Simulation summary

NbTa5 (space group Cmmm, orthorhombic)
functional: r²SCAN
interband imaginary permittivity ε″ at 0.5 eV: 15
interband imaginary permittivity ε″ at 0.75 eV: 6.7
interband imaginary permittivity ε″ at 1 eV: 6.4
interband imaginary permittivity ε″ at 1.25 eV: 7.7
interband imaginary permittivity ε″ at 1.5 eV: 7.6
interband imaginary permittivity ε″ at 2 eV: 6.5

Al3Zn4MgCa2 (space group P-4m2, tetragonal)
functional: r²SCAN
interband imaginary permittivity ε″ at 0.5 eV: 50
interband imaginary permittivity ε″ at 0.75 eV: 32
interband imaginary permittivity ε″ at 1 eV: 16
interband imaginary permittivity ε″ at 1.25 eV: 16
interband imaginary permittivity ε″ at 1.5 eV: 15
interband imaginary permittivity ε″ at 2 eV: 18

Al6Ga2Sr (space group P4/mmm, tetragonal)
functional: r²SCAN
interband imaginary permittivity ε″ at 3 eV: 17
interband imaginary permittivity ε″ at 5 eV: 2.4

WCo7 (space group Fm-3m)
functional: r²SCAN
interband imaginary permittivity ε″ at 3 eV: 22
interband imaginary permittivity ε″ at 5 eV: 5.9

Al2Au2AgSc (space group P-3m1, trigonal)
functional: r²SCAN
interband imaginary permittivity ε″ at 3 eV: 11
interband imaginary permittivity ε″ at 5 eV: 5.8

CaPtAl3 (space group Pnma)
functional: r²SCAN
interband imaginary permittivity ε″ at 0.5 eV: 45
interband imaginary permittivity ε″ at 0.75 eV: 55
interband imaginary permittivity ε″ at 1 eV: 41
interband imaginary permittivity ε″ at 1.25 eV: 28
interband imaginary permittivity ε″ at 1.5 eV: 22
interband imaginary permittivity ε″ at 2 eV: 18

MnHgSe2 (space group R-3m, rhombohedral)
functional: r2SCAN+rVV10
interband imaginary permittivity ε″ at 0.5 eV: 9.4
interband imaginary permittivity ε″ at 0.75 eV: 21
interband imaginary permittivity ε″ at 1 eV: 24
interband imaginary permittivity ε″ at 1.25 eV: 24
interband imaginary permittivity ε″ at 1.5 eV: 18
interband imaginary permittivity ε″ at 2 eV: 14

SnAl5Ca4Sr (space group P-6m2, hexagonal)
functional: r²SCAN
interband imaginary permittivity ε″ at 0.5 eV: 33
interband imaginary permittivity ε″ at 0.75 eV: 31
interband imaginary permittivity ε″ at 1 eV: 29
interband imaginary permittivity ε″ at 1.25 eV: 30
interband imaginary permittivity ε″ at 1.5 eV: 23
interband imaginary permittivity ε″ at 2 eV: 24